HSE06 gives Rb3La3HfS8 (R-3m) a calculated bandgap energy of 3.01 eV.
r2SCAN gives BaZn2F6 (C2/m) a calculated bandgap energy of 5.21 eV.
HSE06 predicts that SrBeAsH (P3m1) has a calculated bandgap energy of 2.17 eV.
HSE06 gives SrYF5 (C2/c) a calculated bandgap energy of 9.54 eV.
HSE06 predicts that V2Nb2CN (P3m1) has a calculated bandgap energy of 0.00 eV.
DSH gives Rb2InSbTe4 (P2/m) a calculated bandgap energy of 1.03 eV.
HSE06 gives AgAu3Sb (C2/c) a calculated bandgap energy of 0.00 eV.
HSE06 gives Ag2CdGa12Te20 (R3) a calculated bandgap energy of 1.59 eV.
HSE06+D3 gives C3BrN (P21/m) (at 2 GPa) a calculated bandgap energy of 4.47 eV.
HSE06 gives La3ZnCdSn2 (Imm2) a calculated bandgap energy of 0.00 eV.
r2SCAN predicts that ordered YSe0.8S0.2 (I4/mmm) has a calculated bandgap energy of 0.00 eV.
AM05 predicts that SrHfO3 (R-3) (under biaxial strain of +2% in the (0001) plane) has a calculated bandgap energy of 4.47 eV. As measured, unstrained SrHfO3 (cubic perovskite, Pm-3m) has a band gap of 6.1 eV.
HSE06 gives TeO2 (P212121) a calculated bandgap energy of 4.26 eV. Experiment gives TeO2 (α, P41212) an optical gap of 3.75 eV.
PBEsol+DMFT predicts that Co3AuSn2 (P-3m1) has a calculated bandgap energy of 0.00 eV.
HSE06 predicts that M'-type GdTaO4 (under biaxial strain of -2% in the (001) plane) has a calculated bandgap energy of 5.74 eV.
r2SCAN gives AgAu4Ge (Amm2) a calculated bandgap energy of 0.00 eV.